Calculated properties

r2SCAN+rVV10 predicts that the cubic ZnGa2O4(110)/cubic CdS(110) interface has a work of separation of 1.10 J m⁻², a minimum distance across the interface d_min of 2.26 Å and an interface dipole potential step ΔV of 0.54 eV.
DFT-PBEsol gives hexagonal SrAgSn (P-62m) a lowest optical phonon frequency at Γ (imaginary shown as negative) of 62.53 1/cm.
r2SCAN+U predicts that CaFeTi2O6 (P42/nmc) (remark: the magnetic order is undecided) has a largest atom-resolved magnetic moment of 3.42 μB, a saturation magnetization of 0.44 T and an energy of the lowest non-ferromagnetic order relative to the ferromagnetic state of 0.0 meV per magnetic atom.
DFT (r2SCAN) gives triclinic silver(II) disulfate (AgS2O7) (P-1) (at a temperature of 300 K) a cubic-to-harmonic force ratio in percent at classical thermal displacements of 14.
Boltzmann equation in PET-MAD, on a structure that the potential relaxed and DFT didn't gives rhombohedral CaZnGaAs2 (R-3m) (temperature: 300) a directionally averaged lattice contribution to the thermal conductivity at 300 K (MLFF + BTE) of 4.24 W m⁻¹ K⁻¹, a maximum directional lattice thermal conductivity κ_lat at T = 300 K (BTE with MLIP force constants) of 4.62 W m⁻¹ K⁻¹, a MLIP-BTE phonon thermal conductivity at 300 K, minimised over all directions of 3.48 W m⁻¹ K⁻¹, a highest-to-lowest directional ratio of lattice thermal conductivity κl at 300 K obtained by solving the BTE with a machine learning potential (MLP) of 1.33, an average isotopically pure lattice thermal conductivity at 300 K (BTE, machine-learning potential) of 4.28 W m⁻¹ K⁻¹ and an average fractional linewidth Γ/ω at T = 300 K from the phonon BTE with an ML potential of 1.92 %.
r2SCAN with HSE06 band edges predicts that O vacancy in Li2Mg2P3O9N (P213) (site 12b at 0.01 0.89 0.21, in equilibrium with the phases into which the crystal would decompose) (remark: further charges may be stable) has a formation energy with the Fermi level at midgap of 1.51 eV.
r2SCAN+rVV10 predicts that orthorhombic PdSe8Cl2 (Pbca) has an in-plane effective electron mass m*e,∥ of 1.6 m_e, an electron effective mass mn* (density of states) of 2.4 m_e, a 300 K effective density of conduction-band states NC of 9.4e+19 per cm³, an energy difference between the first and second conduction bands of 0.00 eV, an effective mass of a hole (m*h) of 2.2 m_e and an in-plane hole effective mass of 2.0 m_e.
DFT (r2SCAN) gives orthorhombic RbEr2Cu3Se5 (Cmcm) an electron effective mass mn* (density of states) of 0.69 m_e, a 300 K effective density of conduction-band states NC of 1.5e+19 per cm³, an energy difference between the first and second conduction bands of 0.00 eV, an effective mass of a hole (m*h) of 0.70 m_e, a hole density-of-states effective mass of 0.92 m_e and an effective density of states in the valence band at 300 K of 2.2e+19 per cm³.
r2SCAN+rVV10 with HSE06 band edges predicts that Li substituting for Mg (Li_Mg) in rhombohedral MgAl2Se4 (R-3m) (in the growth environment that most promotes this defect) (remark: further charges may be stable) has a formation energy with the Fermi level at midgap of 0.66 eV.
DFT (r2SCAN) gives triclinic ZrTi2Mo18Se24 (P-1) a modulus of elasticity in shear of 35 GPa and a Young modulus of 88 GPa.
RPBE predicts that the (010) surface of InGaSnTe (Cc) (remark: relaxed again to a volume 11% larger than its try's) has a H adsorption energy (RPBE) of 0.45 eV.
r2SCAN with HSE06 band edges predicts that F substituting for O (F_O) in rhombohedral ZnAl10O16 (R3m) (9b site (0.17, 0.83, 0.76), under growth conditions most favorable to the defect) (remark: further charges may be stable) has a formation energy with the Fermi level at midgap of 0.33 eV.
DFT (r2SCAN) gives tetragonal Y4Fe3Ga16 (P4/mmm) a B0 of 85 GPa.
r2SCAN+U predicts that orthorhombic MnFe3(PO4)4 (Pmn21) has a number of electrons in occupied 2p states per O atom of 5.1 and a mean energy of the filled oxygen 2p states measured from the valence band edge of -3.21 eV.
r2SCAN-L gives cubic CaLaPb6 (Fm-3m) a calculated electronic band gap of 0.00 eV.
r2SCAN+rVV10 predicts that tetragonal Fr5CuO2Se (P4/mmm) has a calculated electronic band gap of 0.46 eV.
r2SCAN+DMFT at 600 K with J = 0.4 eV and a fixed double counting gives orthorhombic FeAlB (Cmcm) (j: 0.4, double counting: fixed, bands: r2scan, kelvin: 600) a spectral weight on magnetic ions normalised to the total at the poorer edge of the DMFT energy gap, assigned 0 if there is no gap or a broad band sets it of 0.00 %.
r2SCAN+rVV10 predicts that hexagonal W3MoTe2Se6 (P-6m2) has a B0 of 49 GPa.
r2SCAN+U gives TiVO4 (P21/c) a V–O nearest-neighbor distance of 1.77 Å and a Ti–O nearest-neighbor distance of 1.85 Å.
DFT-PBEsol gives monoclinic KTlPdCl3Br (Pm) a B0 of 15 GPa.
r2SCAN+rVV10 with HSE06 band edges predicts that orthorhombic Rb2Se3(110) with a tetragonal CuAlSe2(101) overlayer has a VBO (film − the substrate) of -0.426 eV and a CBO (film − the substrate) of 0.340 eV.
DFT (r2SCAN) gives Li4HfIrO6 (C2) a ⟨q_Bader⟩(Li) of 0.90 e, a ⟨q_Bader⟩(Hf) of 2.62 e, a ⟨q_Bader⟩(Ir) of 1.61 e and a ⟨q_Bader⟩(O) of -1.31 e.
DFT (r2SCAN) predicts that tetragonal TiNiIrGa (I-4m2) has an elastic constant C11 of 269 GPa, an elastic constant C12 of 194 GPa, an elastic constant C13 of 175 GPa, an elastic constant C33 of 321 GPa, an elastic constant C44 of 100 GPa and an elastic constant C66 of 156 GPa.
DFT (r2SCAN) gives orthorhombic Na3Au5S4 (Ccce) a net magnetization of 0.00 μ_B/atom.